DFT results

According to DFT-r2SCAN, LaCeOs4 (R-3m) has a shear modulus of elasticity of 15 GPa and a Young's modulus (Y) of 44 GPa.
At the DFT-PBE level, ScAu2Al (Fm-3m, No. 225) shows a shear modulus of elasticity of 21 GPa and a Young's modulus (Y) of 60 GPa.
At the DFT-r2SCAN level, TaVCr (Imma, No. 74) shows a shear modulus of elasticity of 99 GPa and a Young's modulus (Y) of 260 GPa.
At the DFT-r2SCAN level, SrPt2Si2 (P4/nmm, No. 129) (non-spin-polarized) shows a shear modulus of elasticity of 42 GPa and a Young's modulus (Y) of 114 GPa.
At the DFT-r2SCAN level, CoBO3 (R-3c, No. 167) shows a shear modulus of elasticity of 161.8 GPa and a Young's modulus (Y) of 397 GPa.
At the DFT-r2SCAN level, La3Ir2PtZn3 (P-62m, No. 189) shows a shear modulus of elasticity of 28 GPa and a Young's modulus (Y) of 77 GPa.
According to DFT-r2SCAN, GdOs3BeB (P6_3/mmc, No. 194) has a shear modulus of elasticity of 81 GPa and a Young's modulus (Y) of 218 GPa.
According to r²SCAN+rVV10, cesium copper trichloride (I4/mcm, No. 140) has a shear modulus of elasticity of 12 GPa and a Young's modulus (Y) of 32 GPa.